LaAgTa2O7 [I-4m2]
functional: r²SCAN
ΔE_f: -2.88 eV atom⁻¹

B4GaMo2Nb [Pmmm, No. 47]
functional: r²SCAN
bulk modulus B_0: 266 GPa

Se2W [P-6m2, No. 187]
functional: r2SCAN+rVV10
remark: elastically unstable
D_calc: 8.39 g cm⁻³
measured: Se2W (P63/mmc): density 9.32 g/cm³

InAl2P2As [I-4m2], -3% biaxial strain in the (110) plane
functional: MACE-MPA-0 (machine-learned potential)
cell volume per atom: 22.8 Å³/atom

C3H7CdNO6 [Pna2_1, No. 33]
functional: r2SCAN+rVV10
electric field gradient (EFG) V_zz at nitrogen nuclei: -0.82 ×10²¹ V/m²
EFG asymmetry parameter η at the N site: 0.81
magnitude of e²qQ/h at the N site: 0.404 MHz
highest-frequency N NQR line: 0.385 MHz
electric field gradient (EFG) V_zz at cadmium nuclei: -3.22 ×10²¹ V/m²
EFG asymmetry parameter η at the Cd site: 0.64

Mg2InSbN4 [Pmn21], Fe on Mg's site
functional: r2SCAN with HSE06 band edges
remark: further charges may be stable
(2+/+) defect level below the bottom of the conduction band: 2.13 eV

orthorhombic O12P2WZr2, Zr(W) defect
functional: r2SCAN with HSE06 band edges
zero-phonon line for electron capture in charge state -1: 3.18 eV
Franck–Condon shift for electron capture at charge -1: 1.44 eV
⟨ħω⟩ (e⁻ capture, initial q = -1): 64 meV
lower bound on the HR factor for electron capture at charge -1: 22.5
classical electron capture barrier for charge state -1: 0.53 eV
luminescence peak if a centre of charge -1 captures an electron radiatively: 1.75 eV

Sr2SbH [P4/nmm], at 600 K
functional: r2SCAN+rVV10
intragrain lattice thermal conductivity along a for a grain size of 100 nm: 1.8 W m-1 K-1
phonon thermal conductivity in the b direction inside one 100 nm grain: 1.8 W m-1 K-1
intragrain lattice thermal conductivity along c for a grain size of 100 nm: 1.2 W m-1 K-1

amorphous Si56Mg44 oxynitride with 48% N
functional: r2SCAN+rVV10
remark: a learned potential made the glass
harmonic lattice specific heat C_V at 100 K: 0.238 J g⁻¹ K⁻¹
harmonic lattice specific heat C_V at 150 K: 0.412 J g⁻¹ K⁻¹
harmonic lattice specific heat C_V at 200 K: 0.560 J g⁻¹ K⁻¹
harmonic lattice specific heat C_V at 250 K: 0.682 J g⁻¹ K⁻¹
harmonic lattice specific heat C_V at 300 K: 0.780 J g⁻¹ K⁻¹
harmonic lattice specific heat C_V at 400 K: 0.921 J g⁻¹ K⁻¹

Al3Ge2WY3 [P-62m, No. 189]
functional: r²SCAN
magnitude of e²qQ/h at the Al site: 11.6 MHz
highest-frequency Al NQR line: 3.33 MHz
electric field gradient (EFG) V_zz at germanium nuclei: -7.71 ×10²¹ V/m²
EFG asymmetry parameter η at the Ge site: 0.01
magnitude of e²qQ/h at the Ge site: 36.6 MHz
highest-frequency Ge NQR line: 6.09 MHz

La3Pt7Si4 [C2/m, No. 12]
functional: r²SCAN
mean net atomic charge of La from Bader analysis: 1.62 e
mean net atomic charge of Pt from Bader analysis: -1.03 e
mean net atomic charge of Si from Bader analysis: 0.58 e

RhB [Pnma]
functional: r²SCAN
average Bader volume of Rh: 12.9 Å3
average Bader volume of B: 6.5 Å3

Ba5Er2Al2ZrO13 [P63/mmc]
functional: r²SCAN
remark: has imaginary modes
optical dielectric constant: 3.60
optical index n: 1.90
optical birefringence: 0.002
sub-gap reflectivity R: 0.096
electronic polarizability: 42.4 Å³ per formula unit
largest ω_LO among the polar modes: 1017 1/cm

FeTiMoO6 [P42nm]
functional: r2SCAN+U
cell volume per atom: 10.9 Å³/atom

InAlZnO4 [R3m]
functional: MACE-MPA-0+D3(BJ) (machine-learned potential)
cell volume per atom: 11.4 Å³/atom

AsSb2 [C2/m, No. 12]
functional: r2SCAN+rVV10
average Bader volume of Sb: 27.4 Å3
average Bader volume of As: 24.5 Å3

Cu2C2N3H2Br2 [C2/c, No. 15]
functional: r²SCAN
stiffness coefficient c11: 26.9 GPa
stiffness coefficient c12: 24.0 GPa
stiffness coefficient c13: 25.4 GPa
stiffness coefficient c22: 53.7 GPa
stiffness coefficient c23: 17.2 GPa
stiffness coefficient c33: 46.1 GPa

C2TiV3Zn2 [P3m1, No. 156]
functional: r²SCAN
unscreened plasma energy of the conduction electrons: 2.54 eV
minimum unscreened plasma energy over polarizations: 2.04 eV
ħω of the lowest plasmon: 14.23 eV
fraction of incident sunlight absorbed by an opaque specimen: 45 %
visible light transmission (VLT) through a 10 nm film: 23 %
hyperbolic spectral bandwidth Δ(ħω): 0.00 eV

Y2Ge2SCl [P4/nmm], (001) surface
functional: r²SCAN
surface energy per unit area: 0.18 J/m^2

CaGaSn [P63/mmc]
functional: r²SCAN
worst-axis ρ_0λ: 107 ×10⁻¹⁶ Ω m²

InLaMgY [F-43m, No. 216]
functional: r²SCAN
5d orbital population per La atom (occupied states): 2.6
La 5d-band center vs. E_F (occupied states): -1.54 eV
4f orbital population per La atom (occupied states): 0.1
La 4f-band center vs. E_F (occupied states): -0.86 eV
4d orbital population per Y atom (occupied states): 2.0
Y 4d-band center vs. E_F (occupied states): -1.32 eV

ordered Na0.5Li0.5Br0.5Cl0.5 [P6_3mc, No. 186]
functional: r2SCAN+rVV10
electron mass m* in the basal (ab) plane: 0.39 m0
m_e* along c: 0.48 m0

Bi2Rh [P2_1/c, No. 14], hole-type charge carriers
functional: r2SCAN with spin–orbit coupling
remark: The undoped crystal's own electrons and holes change the coefficient by 10 μV/K or more up to 10²⁰ per cm³ at 300 K, up to 10²¹ at 600 K and up to 10²¹ at 900 K, and the second set's often at heavier doping and lower temperature too. Those values, of which some even have their sign reversed, hang on the overlap, and on giving electrons and holes the same relaxation time. HSE06 gives these bands no gap
maximum power factor per unit relaxation time (PF/τ) at 300 K: 17 ×10¹⁰ W/(m K² s)
maximum power factor per unit relaxation time (PF/τ) at 600 K: 32 ×10¹⁰ W/(m K² s)
maximum power factor per unit relaxation time (PF/τ) at 900 K: 23 ×10¹⁰ W/(m K² s)

BeNa2Se4Si [I-4, No. 82]
functional: r²SCAN
ΔE(VB1–VB2): 0.49 eV